Computed values

Formula & Space group & Theory & Result \\
\hline
Zr4Cu4Si3Ge & Pm & r2SCAN meta-GGA & cell volume (12 atoms) 187.2 Å³ \\
Cu16Cd7PdO32 & I-4 & r2SCANh & conventional cell volume 1175 Å³; number of atoms in the cell 112 \\
Be2Cd3Te5 & I-4m2 & r2SCAN meta-GGA & cell volume V (Z = 2) 596.4 Å³ \\
Sn2Mg2SSe3 & P3m1 & r2SCAN meta-GGA & unit cell volume 244.0 Å³; number of formula units Z 1 \\
VW3Ge4Si4 & Imm2 & GGA-PBEsol & conventional cell volume 335.1 Å³; number of atoms in the cell 24 \\
CuCoAsO5 & P-1 & r2SCAN+U+rVV10 & unit cell volume 156.3 Å³; number of formula units Z 2 \\
Zr3Sn & Cmcm & r2SCAN meta-GGA & conventional cell volume 357.6 Å³; number of formula units Z 4 \\
MgRu2B2 & P4/mbm & r2SCAN+SOC & cell volume 105.8 Å³; number of formula units Z 2; volume per atom 10.58 Å³ \\
Y3Ga2Ge2 & C2/m & r2SCAN+D3(BJ) & unit cell volume (Z = 2) 304.6 Å³ \\
larnite (Ca2SiO4) & - & r2SCAN0 & volume of the conventional unit cell (Z = 4) 339.1 Å³ \\
Zr4Fe2N & Fd-3m & r2SCAN meta-GGA & unit-cell volume 1840 Å³; number of formula units Z 16; volume per atom 16.43 Å³ \\
LaZn3AlTi3O12 & R-3 & HSE06 hybrid DFT & volume of the conventional unit cell (hexagonal axes, 60 atoms) 614.4 Å³ \\